yttrium tungsten nitride YWN₃ in No. 11, nitrogen on the tungsten site, in equilibrium with the phases into which the crystal would decompose; r2SCAN with HSE06 band edges; ΔE_f(q = +3) with the Fermi energy at the VBM 5.54 eV; ΔE_f(q = +2) with the Fermi energy at the VBM 6.72 eV; ΔE_f(q = +1) with the Fermi energy at the VBM 7.63 eV; ΔE_f(q = 0) with the Fermi energy at the VBM 8.58 eV; ΔE_f(q = -1) with the Fermi energy at the VBM 9.47 eV